Simulation summary

r2SCAN run on Ca4PbSeI2 [P2/m, No. 10] finished: cell volume = 268.8 Å³, number of formula units Z = 1